DFT (r2SCAN) predicts that tetragonal ordered Cs₀.₅Rb₁.₅Te (#115) has a lowest optical phonon at the zone centre (negative if imaginary) of 42.39 cm⁻¹.

PET-MAD-S 1.6 (machine-learned potential) predicts that trigonal Bi1 F6 Hg1 Rb1 (#149) has a lowest optical phonon at the zone centre (negative if imaginary) of -47.79 cm⁻¹.

DFT (r2SCAN) predicts that tetragonal Cd1 Mg2 Se1 Te2 (#119) has a lowest optical phonon at the zone centre (negative if imaginary) of 41.62 cm⁻¹.

DFT (r2SCAN) predicts that rhombohedral ordered Cd₀.₄Zn₀.₆Se (#160) (same cell size and shape as Mg₂Zn₃Se₅) has a lowest optical phonon at the zone centre (negative if imaginary) of 21.66 cm⁻¹, a mean electronic relative permittivity of 6.430 and a long-wavelength refractive index (mean over directions) of 2.536.

MACE-MPA-0 (machine-learned potential) gives AlB2 (P6/mmm) (+1% uniaxial strain along [0001]) a lowest optical phonon at the zone centre (negative if imaginary) of 243.4 cm⁻¹.

DFT (r2SCAN) gives tetragonal Ag1 Cu1 P1 S4 (#82) (under biaxial strain of -4.5% in the (001) plane, other dimensions fixed) a lowest optical phonon at the zone centre (negative if imaginary) of 57.06 cm⁻¹.

DFT (PBEsol) predicts that orthorhombic Ba1 Ni1 O2 (#63) (sheared by +3.6% between the [001] and [010] axes) has a lowest optical phonon at the zone centre (negative if imaginary) of 24.43 cm⁻¹.

MACE-MPA-0 (machine-learned potential) gives K2LiIrH6 (P-3m1) a lowest optical phonon at the zone centre (negative if imaginary) of 73.06 cm⁻¹.

hybrid DFT (HSE06) gives orthorhombic Ag2 Al1 Sr2 (#71) a lowest optical phonon at the zone centre (negative if imaginary) of 75.15 cm⁻¹.

DFT (PBEsol) predicts that trigonal Cd3 Hg1 Mn2 Te6 (#156) (remark: not the ground state) has a lowest optical phonon at the zone centre (negative if imaginary) of 16.46 cm⁻¹.

DFT (PBEsol) gives orthorhombic C3 Ti3 V1 (#63) a lowest optical phonon at the zone centre (negative if imaginary) of 186.5 cm⁻¹.

rev-vdW-DF2 gives orthorhombic Lu2 S2 Se1 (#71) (remark: doubtful: the pseudopotential, basis or grid may have caused an error) a lowest optical phonon at the zone centre (negative if imaginary) of -46.29 cm⁻¹.

MACE-MPA-0 (machine-learned potential) gives rhombohedral Al4 Co1 Pt2 (#166) (under biaxial strain of -1.2% in the (0001) plane) a lowest optical phonon at the zone centre (negative if imaginary) of 76.12 cm⁻¹.

DFT-LDA predicts that tetragonal V1 W3 (#123) has a lowest optical phonon at the zone centre (negative if imaginary) of 156.1 cm⁻¹.

DFT (PBEsol) predicts that orthorhombic Cd4 Mg1 Se1 Te4 (#44) has a lowest optical phonon at the zone centre (negative if imaginary) of 29.41 cm⁻¹.

MACE-MPA-0 (machine-learned potential) gives monoclinic Cd1 Cu2 Ge1 Se1 Te3 (#8) (under biaxial strain of +1.5% in the (001) plane) a lowest optical phonon at the zone centre (negative if imaginary) of 45.80 cm⁻¹.

DFT (PBEsol) gives trigonal La1 Lu1 O3 (#156) (at 3 gigapascals) a lowest optical phonon at the zone centre (negative if imaginary) of 103.3 cm⁻¹, a mean lattice thermal conductivity at 300 K of 6.040 W/(m K), a lattice thermal conductivity across the c axis at 300 K of 5.820 W/(m K), a lattice thermal conductivity along the c axis at 300 K of 6.480 W/(m K) and a mean lattice thermal conductivity at 300 K with a single isotope of each element of 6.041 W/(m K).

PET-OMat-S (machine-learned potential) predicts that tetragonal Hf1 In1 Mg2 Rh4 (#123) has a lowest optical phonon at the zone centre (negative if imaginary) of 97.23 cm⁻¹.

DFT (PBEsol) gives Ga4NP2Sb (P-4m2) a lowest optical phonon at the zone centre (negative if imaginary) of 48.84 cm⁻¹.

PET-OMat-S (machine-learned potential) gives hexagonal Ag1 In1 Sn1 (#186) a lowest optical phonon at the zone centre (negative if imaginary) of 40.61 cm⁻¹.

SevenNet-l3i5 (machine-learned potential) gives rhombohedral Ni1 Zn5 (#155) a lowest optical phonon at the zone centre (negative if imaginary) of 86.67 cm⁻¹.

hybrid DFT (HSE06) predicts that tetragonal Co2 Ga3 Ni1 (#123) has a lowest optical phonon at the zone centre (negative if imaginary) of 109.3 cm⁻¹.

MACE-MPA-0 (machine-learned potential) predicts that tetragonal In2 Ta1 Ti1 (#123) has a lowest optical phonon at the zone centre (negative if imaginary) of 79.03 cm⁻¹.

DFT (r2SCAN) predicts that rhombohedral Mg3 O8 Sn2 Zn1 (#166) has a lowest optical phonon at the zone centre (negative if imaginary) of 147.4 cm⁻¹, a mean lattice thermal conductivity at 300 K of 19.37 W/(m K), a lattice thermal conductivity across the c axis at 300 K of 19.95 W/(m K), a lattice thermal conductivity along the c axis at 300 K of 18.21 W/(m K) and a mean lattice thermal conductivity at 300 K with a single isotope of each element of 19.90 W/(m K).